Calculated properties

* Sr<sub>2</sub>ZnAsP (space group Cmc2<sub>1</sub>, orthorhombic): r²SCAN+rVV10 volume of the conventional unit cell 518.2 Å³, number of atoms in the cell 20
* NiAs-type AlAs (space group P63/mmc): r2SCAN volume of the conventional unit cell 72.25 Å³, number of formula units Z 2
* tungsten(IV) oxide (space group I4<sub>1</sub>/amd, tetragonal): rev-vdW-DF2 volume of the conventional unit cell (Z = 4) 130.6 Å³
* Au<sub>2</sub>Ti<sub>2</sub>Ta<sub>2</sub>N<sub>3</sub> (gold titanium tantalum nitride) (space group R-3m, rhombohedral): r2SCAN volume of the conventional unit cell (hexagonal axes) 340.5 Å³, number of atoms in the cell 27, volume per atom 12.61 Å³